Simulation summary

rhombohedral lithium hafnium chloride (Li$_2$HfCl$_6$) (R$\bar{3}$, #148), sheet, 2 layers by rVV10 -> cleavage energy E$_{cl}$ 0.24 J/m^2
CdI2-type SiS$_2$, sheet, 3 layers by r2SCAN+D3(BJ) -> cleavage energy E$_{cl}$ 0.35 J/m^2